Sc2TeO6 (P42/mnm), Sc vacancy by r2SCAN with HSE06 band edges (remark: further charges may be stable) => transition level above valence band (+3/+1) 0.10 eV, transition level below conduction band (+3/+1) 4.25 eV, transition level above valence band (+1/-2) 1.05 eV, transition level below conduction band (+1/-2) 3.30 eV, transition level above valence band (-2/-3) 1.43 eV, transition level below conduction band (-2/-3) 2.91 eV
clinopyroxene ZnSiO₃ (C2/c), P replacing Si by DD-RSH-CAM => transition level above valence band (+1/-1) 7.40 eV, transition level below conduction band (+1/-1) 0.43 eV
Pr₂MoB₂O₉ (P1̄), interstitial H by DFT-HSE06 (remark: further charges may be stable; 4f levels left out) => transition level above valence band (+1/0) 3.82 eV, transition level below conduction band (+1/0) 0.91 eV, transition level above valence band (0/-1) 4.12 eV, transition level below conduction band (0/-1) 0.61 eV
BaSrZn2O2Se2 (P3m1), N on Se's site, site 1b at 1/3 2/3 0.21 by r2SCAN with HSE06 band edges => transition level above valence band (0/-1) 1.06 eV, transition level below conduction band (0/-1) 2.08 eV
Mg₃Al₂Si₃O₁₂ garnet, missing Mg atom by r2SCAN with HSE06 band edges (remark: further charges may be stable) => transition level above valence band (+2/0) 0.34 eV, transition level below conduction band (+2/0) 6.71 eV, transition level above valence band (-1/-2) 2.27 eV, transition level below conduction band (-1/-2) 4.78 eV
beta-Ga2O3 (C2/m), Cl on O's site next to F on O's site by DFT-HSE06 (remark: the host may rearrange around Cl_O–F_O(0); at or just beyond a band edge in HSE06) => transition level above valence band (+2/0) 4.30 eV, transition level below conduction band (+2/0) -0.12 eV
Cu₂InAlTe₄ (I4̄2m), missing In atom by r2SCAN+rVV10 with HSE06 band edges (remark: further charges may be stable) => transition level above valence band (0/-1) 0.06 eV, transition level below conduction band (0/-1) 1.14 eV, transition level above valence band (-1/-2) 0.37 eV, transition level below conduction band (-1/-2) 0.82 eV, transition level above valence band (-2/-3) 0.69 eV, transition level below conduction band (-2/-3) 0.50 eV
monoclinic HfO2 (P21/c), interstitial N by PBE0 (remark: N_i can rearrange into a lower defect) => transition level above valence band (+3/+2) 1.31 eV, transition level above valence band (+2/+1) 2.38 eV, transition level above valence band (+1/0) 2.89 eV, transition level above valence band (0/-1) 2.96 eV
c-In₂O₃, missing O atom complexed with interstitial H by DFT-r2SCAN (remark: the atom fills the vacancy) => transition level above valence band (+3/+1) 1.18 eV
Sr₂ZnN₂ (I4/mmm), Sr on the Zn site by r2SCAN with HSE06 band edges => transition level above valence band (+1/0) 0.55 eV, transition level below conduction band (+1/0) 1.12 eV
monoclinic AgSbS₂ (C2/c), interstitial H by DFT-HSE06 => transition level above valence band (+1/-1) 1.44 eV, transition level below conduction band (+1/-1) 0.68 eV
GaN, Ca replacing Ga complexed with a missing Ga atom by DFT-r2SCAN (remark: Ca_Ga–v_Ga(+2) can rearrange into a lower defect; the host may rearrange around Ca_Ga–v_Ga(+2); Ca_Ga–v_Ga(+1) can rearrange into a lower defect; the host may rearrange around Ca_Ga–v_Ga(+1); Ca_Ga–v_Ga can rearrange into a lower defect) => transition level above valence band (+2/+1) -0.15 eV
α-quartz SiO2 (P3221), interstitial Ag by DFT-HSE06 (remark: further charges may be stable) => transition level above valence band (+2/+1) 0.19 eV, transition level below conduction band (+2/+1) 7.62 eV, transition level above valence band (+1/-1) 6.09 eV, transition level below conduction band (+1/-1) 1.72 eV
C (Fd-3m), Mg on C's site by r2SCAN with HSE06 band edges => transition level above valence band (0/-1) 2.26 eV, transition level below conduction band (0/-1) 3.05 eV, transition level above valence band (-1/-2) 3.14 eV, transition level below conduction band (-1/-2) 2.16 eV
orthorhombic-I ZrO₂, Ta replacing Zr by r2SCAN with HSE06 band edges => transition level above valence band (+1/0) 4.50 eV, transition level below conduction band (+1/0) 0.88 eV
SrGa₂O₄ (P2₁), Ga on the Sr site by DD-RSH-CAM => transition level above valence band (+1/0) 4.83 eV, transition level below conduction band (+1/0) 1.96 eV, transition level above valence band (0/-1) 5.14 eV, transition level below conduction band (0/-1) 1.65 eV
AgCuS (Pnma), Sm replacing Ag by r2SCAN with HSE06 band edges (remark: further charges may be stable; 4f levels left out) => transition level above valence band (+2/+1) 0.71 eV, transition level below conduction band (+2/+1) 0.51 eV, transition level above valence band (+1/0) 0.96 eV, transition level below conduction band (+1/0) 0.26 eV
bromellite (BeO), B replacing Be complexed with Li replacing Be by PBE0 (remark: some electrons of B_Be–Li_Be(-4) may be the host's own; B_Be–Li_Be(-4) may not be converged; B_Be–Li_Be(-6) can rearrange into a lower defect; some electrons of B_Be–Li_Be(-6) may be the host's own; B_Be–Li_Be(-6) may not be converged) => transition level above valence band (-4/-6) 9.79 eV
Lu₃ScO₆ (R3̄), missing O atom, site 18f at 0.03 0.21 0.4 by r2SCAN with HSE06 band edges => transition level above valence band (+2/+1) 2.92 eV, transition level below conduction band (+2/+1) 3.03 eV, transition level above valence band (+1/0) 3.96 eV, transition level below conduction band (+1/0) 1.99 eV, transition level above valence band (0/-1) 5.61 eV, transition level below conduction band (0/-1) 0.34 eV
Ba2VN3 (Cmce), interstitial H by DFT-HSE06 (remark: further charges may be stable) => transition level above valence band (+1/-1) 1.95 eV, transition level below conduction band (+1/-1) 0.46 eV
La(CO₃)F (P6̄2m), missing F atom by DD-RSH-CAM (remark: The perfect crystal gains by a distortion that a defect or a carrier set off in another calculation, so it is probably unstable at 0 K, and these numbers are for the undistorted form; From another starting structure this defect rearranged the whole cell, so a lower form exists, its energies are upper limits, and its levels may be wrong) => transition level above valence band (+1/0) 6.51 eV, transition level below conduction band (+1/0) 2.72 eV, transition level above valence band (0/-1) 7.46 eV, transition level below conduction band (0/-1) 1.78 eV
BiScS₃ (P2₁/m), missing S atom, site 2e at 0.73 0.25 0.97 by r2SCAN+rVV10 with HSE06 band edges (remark: further charges may be stable) => transition level above valence band (+2/0) 0.68 eV, transition level below conduction band (+2/0) 1.13 eV
Mg₄ZrN₄ (P1̄), missing N atom, site 2i at 0.02 0.32 0.88 by DD-RSH-CAM (remark: further charges may be stable) => transition level above valence band (+3/+2) 1.49 eV, transition level below conduction band (+3/+2) 1.37 eV, transition level above valence band (+2/+1) 1.54 eV, transition level below conduction band (+2/+1) 1.32 eV, transition level above valence band (+1/0) 2.83 eV, transition level below conduction band (+1/0) 0.03 eV
M-YTaO₄, interstitial Ta by DFT-HSE06 (remark: further charges may be stable) => transition level above valence band (+5/+3) 3.03 eV, transition level below conduction band (+5/+3) 2.68 eV, transition level above valence band (+3/+1) 3.66 eV, transition level below conduction band (+3/+1) 2.05 eV, transition level above valence band (+1/0) 4.45 eV, transition level below conduction band (+1/0) 1.27 eV